## hexagonal NiLi5N2 in P6/mmm
r²SCAN results
mass per unit volume: 2.33 g cm⁻³
E_hull (compound itself excluded from the hull): 10 meV atom⁻¹
atomisation energy per atom: 3.17 eV atom⁻¹
D(EF): 0.29 per eV per atom

## hexagonal InZnEu in P6_3/mmc
r²SCAN results
mass per unit volume: 7.32 g cm⁻³
E_hull (compound itself excluded from the hull): 20 meV atom⁻¹
atomisation energy per atom: 2.48 eV atom⁻¹
D(EF): 0.76 per eV per atom

## monoclinic Sn3O4 in P2_1/c
r2SCAN+rVV10 results
mass per unit volume: 6.17 g cm⁻³
E_hull (compound itself excluded from the hull): 25 meV atom⁻¹
atomisation energy per atom: 4.76 eV atom⁻¹

## orthorhombic Pt3Mn2ZrSb3 in Imm2
r²SCAN results
mass per unit volume: 10.20 g cm⁻³
E_hull (compound itself excluded from the hull): -12 meV atom⁻¹
atomisation energy per atom: 4.86 eV atom⁻¹
D(EF): 0.18 per eV per atom